First-principles data

r²SCAN+U shifted to the HSE06 gap gives orthorhombic NiO9P3 (space group Pbcm) a refractive index at long wavelengths of 1.72, an electronic permittivity of 2.95, a refractive index at 589 nm of 1.84, a birefringence at long wavelengths of 0.220, a birefringence at 589 nm of 0.341 and an onset of direct absorption at 1 per μm of 2.54 eV.
r²SCAN shifted to the HSE06 gap predicts that AcBiPa2O8 (space group Pmmm) has a refractive index at long wavelengths of 2.30, an electronic permittivity of 5.31, a refractive index at 589 nm of 2.39, a birefringence at long wavelengths of 0.027, a birefringence at 589 nm of 0.032 and a Abbe number of 21.
r²SCAN+U shifted to the HSE06 gap predicts that tetragonal O6Ra2TiU (space group I4/mmm) has a refractive index at long wavelengths of 2.15, an electronic permittivity of 4.64, a refractive index at 589 nm of 2.29, a birefringence at long wavelengths of 0.077, a birefringence at 589 nm of 0.205 and an onset of direct absorption at 1 per μm of 2.31 eV.
r²SCAN+rVV10 shifted to the HSE06 gap gives monoclinic Rb3Sc2Te6Ti (space group C2/m) a refractive index at long wavelengths of 2.63, an electronic permittivity of 6.93, a refractive index at 589 nm of 3.10, a birefringence at long wavelengths of 0.284, a birefringence at 589 nm of 0.635 and an onset of direct absorption at 1 per μm of 1.87 eV.